Simulation summary

crystal & symmetry & case & functional & remark & result & experimental value \\
\hline
SrPbTiSnS$_{6}$ & P2$_{1}$/m, No. 11 & - & r2SCAN with the gap of HSE06, with independent particles & - & imaginary part of the film's refractive index at 248 nm 1.76; optical constant n of the film at a wavelength of 248 nm 3.10 & - \\
ordered Mg$_{0.5}$Zn$_{0.5}$S$_{0.75}$Te$_{0.25}$ & Amm2, No. 38 & -3.6% [010] uniaxial strain & r²SCAN & - & a 4.013 Å; b-axis lattice constant 7.830 Å; cell length c 11.74 Å; ρ 3.630 g cm⁻³; average nearest-neighbor distance 2.413 Å; minimum first-shell distance around Zn 2.354 Å & - \\
2H β-gallium monoselenide & - & -1% [0001] uniaxial strain & SevenNet-0+D3(BJ) (machine-learned potential) & - & total energy per atom referenced to zero strain 0.336 meV atom⁻¹; stress along the uniaxial loading direction (positive for tension) -0.444 GPa & - \\
Sr$_{3}$Y$_{3}$ScSe$_{8}$ & R$\bar{3}$m, No. 166 & - & HSE & - & theoretical electronic band gap 0.00 eV & - \\
Ti$_{3}$IrSe$_{8}$ & R$\bar{3}$m, No. 166 & - & r2SCAN+rVV10 & - & interband ε$_{2}$ at 0.5 eV 3.9; interband ε$_{2}$ at 0.75 eV 7.9; interband ε$_{2}$ at 1 eV 14; interband ε$_{2}$ at 1.25 eV 11; interband ε$_{2}$ at 1.5 eV 8.9; interband ε$_{2}$ at 2 eV 12 & - \\
Sr$_{3}$Ga$_{4}$O$_{9}$ & P$\bar{1}$, No. 2 & - & r²SCAN & - & averaged Sr self-IFC 116 N/m; averaged Ga self-IFC 382 N/m; averaged O self-IFC 216 N/m & - \\
CH$_{5}$ClNO$_{3}$PZn & P2$_{1}$/c, No. 14 & - & r2SCAN+rVV10 & - & average volume of nitrogen atoms by Bader partitioning 12.3 Å^3; average volume of hydrogen atoms by Bader partitioning 4.0 Å^3; average volume of zinc atoms by Bader partitioning 11.5 Å^3; average volume of carbon atoms by Bader partitioning 9.8 Å^3; average volume of phosphorus atoms by Bader partitioning 3.3 Å^3; average volume of oxygen atoms by Bader partitioning 16.9 Å^3 & - \\
La2Zn6Si3 & P-62m & - & r²SCAN & - & Zn–Si nearest-neighbor distance 2.47 Å; La–Si nearest-neighbor distance 3.16 Å & - \\
LGS (La$_{3}$Ga$_{5}$SiO$_{14}$) & P3, No. 143 & - & r²SCAN & - & ε$_{s}$ 26.1 & La3Ga5SiO14 (langasite, P321): static permittivity 18.92 (single crystal, in the basal plane) \\
AgCd2InO4 & I-42m & - & r²SCAN & without LO-TO splitting & ω$_{max}$(Γ) 570 cm^-1 & - \\
lithium metatantalate (LiTaO$_{3}$) & Cmcm, No. 63 & hole transport & HSE06 + SOC & - & thermopower S with 1e+18 carriers/cm³ at 300 K 664 μV K⁻¹; thermopower S with 1e+19 carriers/cm³ at 300 K 466 μV K⁻¹; thermopower S with 1e+20 carriers/cm³ at 300 K 271 μV K⁻¹; thermopower S with 1e+21 carriers/cm³ at 300 K 104 μV K⁻¹ & - \\
Ti$_{5}$SnIn$_{2}$O$_{2}$ & I4/mmm, No. 139 & - & HSE & - & theoretical electronic band gap 0.00 eV & - \\
TaFe4B2 & Cmmm & - & r²SCAN & - & theoretical electronic band gap 0.00 eV & - \\
CdSbP & C2, No. 5 & cadmium vacancy defect, Wyckoff position 2b at (0, 0.31, 0.5) & r2SCAN+rVV10 with HSE06 band edges & further charges may be stable & trap level E$_{t}$ − E$_{v}$ (0/2-) 0.20 eV; trap depth E$_{c}$ − E$_{t}$ (0/2-) 0.51 eV & - \\
Cs$_{2}$FeGeTe$_{4}$ & I$\bar{4}$2m, No. 121 & - & GGA-PBEsol & - & isotropic shear modulus μ (Hill approximation) 8.83 GPa; Hill-averaged Young's modulus 22.81 GPa; stiffness matrix element C11 29.60 GPa; stiffness matrix element C12 11.05 GPa; stiffness matrix element C13 7.64 GPa; stiffness matrix element C33 58.01 GPa & - \\
LaSbO4 & Cmmm & - & PET-OMAD-S (machine-learned potential) & - & lowest zone-center optical phonon frequency (negative if imaginary) 57.13 cm^-1 & - \\